DFT results

| Compound | Space group | System | Theory | Remark | Result |
|---|---|---|---|---|---|
| C<sub>14</sub>H<sub>14</sub>CdN<sub>4</sub>S<sub>2</sub> | P2<sub>1</sub>/c | - | r²SCAN+rVV10 | - | electrons per atom (filled shells, Cd 4d) 10; band centre from the valence band top (filled shells, Cd 4d) -6.68 eV; electrons per atom (filled shells, C 2p) 2.7; band centre from the valence band top (filled shells, C 2p) -4.56 eV; electrons per atom (filled shells, N 2p) 3.7; band centre from the valence band top (filled shells, N 2p) -3.61 eV |
| Cl1 Mn1 O6 Se2 Sm1 | P-1 | - | r²SCAN+U | - | hole mass (at 9° from b) 5.4 m_e; hole mass (at 8° from [10−1]) 14 m_e |
| O4 W2 Zn1 | Fd-3m | - | DFT (r2SCAN) | - | volume 11.1 Å³ per atom |
| Ag1 Sn1(1 0 0) slab | I4/m | 15.9 Å slab | DFT (r2SCAN) | - | calculated band gap 0.00 eV |
| Fe<sub>0.5</sub>Mn<sub>0.5</sub>Pd | P4/mmm | random alloy | DFT (r2SCAN) | - | volume 14.4 Å³ per atom |
| ZnGa<sub>2</sub>O<sub>4</sub> (001) with a Ta (110) overlayer | - | - | r²SCAN+rVV10 | this method failed its lab check | work of separation 2.12 J/m²; work of adhesion (at most twice the metal's surface energy) 2.12 J/m²; contact angle 105 degrees |
| YCo2Ge2 | I4/mmm | - | r²SCAN+rVV10 | - | volume 15.6 Å³ per atom |
| B6 Co2 Y1 | Immm | - | DFT (r2SCAN) | - | volume 8.8 Å³ per atom |
| Gd4 O9 Sr3 | R3 | T = 300 K | DFT (r2SCAN) | - | lattice thermal conductivity 2.1 W/(m K); isotopically pure lattice thermal conductivity 2.1 W/(m K); lattice thermal conductivity in 100 nm grains 1.6 W/(m K); lattice thermal diffusivity 0.96 mm²/s; isochoric heat capacity 2.14 MJ/(m³ K); heat capacity weighted anharmonic linewidth percent of frequency 4.9 |
| SrNi2Cu3 | Cmcm | - | DFT (r2SCAN) | - | electrons per atom (filled shells, Ni 3d) 9.0; band centre from the Fermi level (filled shells, Ni 3d) -1.51 eV; electrons per atom (filled shells, Cu 3d) 9.8; band centre from the Fermi level (filled shells, Cu 3d) -2.95 eV |
| Ti2NbSiGe5 | C2 | at 4 GPa | hybrid DFT (HSE06) | - | density of states within about 0.2 eV of the Fermi level 0.249 states/eV per atom |
| Ca2PtScO6 | P21/c | - | hybrid DFT (HSE06) | - | sizes of the largest moments within atomic spheres (Pt) 0.37 μB; sizes of the largest moments within atomic spheres (O) 0.12 μB |